{"compound": "Th₂SbP(101̄4) surface", "space_group": "R3̄m", "method": "DFT-r2SCAN", "electron work function [eV]": 3.13}
{"compound": "CeSb2", "space_group": "Cmce", "system": "(111) surface, ending in Sb over Sb and Sb", "method": "r2SCAN+rVV10", "electron work function [eV]": 3.99}
{"compound": "ScRuP(0001) surface", "space_group": "P6̄2m", "system": "Ru₃P₂ termination above Sc₃P", "method": "DFT-r2SCAN", "electron work function [eV]": 5.08}
{"compound": "Ti₂NbBi(211) surface", "space_group": "P4₂/mmc", "method": "DFT (LDA)", "electron work function [eV]": 3.92}
{"compound": "MgInBi(010) surface", "space_group": "Pnma", "system": "thickness t = 10.0 Å", "method": "DFT-r2SCAN", "electron work function [eV]": 3.69}
{"compound": "AuV₂S₄(010) surface", "space_group": "Imm2", "system": "half a plane of Au termination above 2 S", "method": "DFT-r2SCAN", "electron work function [eV]": 4.94}
{"compound": "MoN₂(0001) surface", "space_group": "P6₃/mmc", "system": "N termination above Mo", "method": "DFT-r2SCAN", "electron work function [eV]": 6.75}
{"compound": "MgY4In3", "system": "(100) film, about 10 Å thick ({110} on the underlying cubic axes), with Ga for the outermost In", "method": "DFT-HSE06", "electron work function [eV]": 3.64}
{"compound": "Sc₅Ir₄Ga(130) surface", "space_group": "P4/m", "method": "DFT-r2SCAN", "electron work function [eV]": 3.95}
{"compound": "YZr₂Ga", "system": "(110) film, ≈8-Å-thick layer with the outermost Zr substituted by Hf, indices in the ordered crystal's lattice basis", "method": "r2SCAN-L", "electron work function [eV]": 3.23}
{"compound": "skutterudite BaPt₄Ge₁₂(211) surface", "system": "Ge termination above Ge and BaPt₂", "method": "DFT-r2SCAN", "electron work function [eV]": 3.86}
{"compound": "Pd₂TiIn(331) surface", "space_group": "Fm3̄m", "method": "DFT-r2SCAN", "electron work function [eV]": 4.04}
{"compound": "La₄In₂O(103) surface", "space_group": "I4/mmm", "method": "DFT-PBEsol", "electron work function [eV]": 2.45}
{"compound": "La6Sb5Te", "space_group": "C2/m", "system": "(010) surface, ending in La2Sb2 over La2Sb2", "method": "r2SCAN+rVV10", "electron work function [eV]": 3.45}
{"compound": "Fe₅Al₈(110) surface", "space_group": "I4̄3m", "method": "DFT-r2SCAN", "electron work function [eV]": 4.37}
{"compound": "EuCr₂As₂(103) surface", "space_group": "I4/mmm", "system": "Cr termination above As", "method": "DFT-r2SCAN", "electron work function [eV]": 3.89}
{"compound": "Sc₅MgIn₂(113) surface", "space_group": "P4/mmm", "method": "DFT-r2SCAN", "electron work function [eV]": 3.61}
{"compound": "Zr₃NiPt₂ZnAl₂(011) surface", "space_group": "Amm2", "system": "Pt termination above Zr", "method": "DFT-r2SCAN", "electron work function [eV]": 4.45}
{"compound": "Mg3Pt7", "system": "(100) film, about 14 Å thick ({110} on the underlying cubic axes)", "method": "DFT-PBEsol", "electron work function [eV]": 4.21}
{"compound": "Pd₂Te₃(0001) surface", "space_group": "P3̄m1", "system": "Te termination above Pd and Te", "method": "r2SCAN+rVV10", "electron work function [eV]": 4.89}
{"compound": "Fe5Co", "space_group": "Cmmm", "system": "(110) surface, ending in Fe over Fe and Co", "method": "DFT-r2SCAN", "electron work function [eV]": 4.14}
{"compound": "TiCoPtZn(111) surface", "space_group": "F4̄3m", "system": "Co termination above Ti", "method": "DFT-r2SCAN", "electron work function [eV]": 4.06}
{"compound": "Ca₂RhAl₃(101̄1) surface", "space_group": "P6₃/mmc", "system": "half a plane of Rh termination above 2 Al", "method": "DFT-r2SCAN", "electron work function [eV]": 3.42}
{"compound": "TaWMo₂(010) surface", "space_group": "Imm2", "system": "thickness t = 9.0 Å", "method": "TM", "electron work function [eV]": 4.67}